Simulation summary

NiSe$_{4}$S$_{2}$Br$_{2}$ (P$\bar{1}$, no. 2) by r²SCAN+rVV10 -> mean Ni Bader volume 13.2 Å^3, mean Se Bader volume 24.6 Å^3, mean S Bader volume 25.1 Å^3, mean Br Bader volume 31.2 Å^3
Ca$_{2}$LaNi$_{8}$Pt (R$\bar{3}$m, no. 166) by r2SCAN meta-GGA -> mean Ca Bader volume 12.3 Å^3, mean La Bader volume 19.4 Å^3, mean Ni Bader volume 14.0 Å^3, mean Pt Bader volume 23.3 Å^3
CaLa$_{2}$Co (R$\bar{3}$m, no. 166) by r2SCAN meta-GGA -> mean Ca Bader volume 44.5 Å^3, mean La Bader volume 35.2 Å^3, mean Co Bader volume 23.9 Å^3
La$_{2}$Ti$_{2}$O$_{7}$ (Cmc2$_{1}$, no. 36) by r2SCAN meta-GGA -> mean La Bader volume 17.8 Å^3, mean Ti Bader volume 6.9 Å^3, mean O Bader volume 12.9 Å^3
B$_{3}$S$_{3}$Br$_{3}$ (P2$_{1}$/c, no. 14) by r²SCAN+rVV10 -> mean B Bader volume 4.4 Å^3, mean S Bader volume 31.0 Å^3, mean Br Bader volume 38.3 Å^3
Mn$_{3}$W(PO$_{4}$)$_{6}$ (R3, no. 146) by r²SCAN+U -> mean Mn Bader volume 6.5 Å^3, mean W Bader volume 8.4 Å^3, mean P Bader volume 2.8 Å^3, mean O Bader volume 15.0 Å^3
NaAcSe$_{2}$ (R$\bar{3}$m, no. 166) by r²SCAN+rVV10 -> mean Na Bader volume 10.2 Å^3, mean Ac Bader volume 25.7 Å^3, mean Se Bader volume 42.1 Å^3
Ca$_{3}$MgAl (Pm$\bar{3}$m, no. 221) by r2SCAN meta-GGA -> mean Ca Bader volume 18.6 Å^3, mean Mg Bader volume 45.3 Å^3, mean Al Bader volume 55.5 Å^3